When NH₄PbI₃ (space group Pnma, no. 62) is calculated with r²SCAN+rVV10, the energy spacing of the two uppermost valence bands is 0.00 eV. We ran r2SCAN meta-GGA on the barium zirconium tungsten oxide BaZrWO₆ (space group P3̄1c, no. 163) and found that its energy spacing of the two uppermost valence bands is 0.18 eV. We ran r²SCAN+rVV10 on InPSe₂S₂ (space group P1, no. 1) and found that its energy spacing of the two uppermost valence bands is 0.42 eV. When ZnGaAlTeSe₃ (space group P1, no. 1) is calculated with r²SCAN+rVV10, the energy spacing of the two uppermost valence bands is 0.17 eV.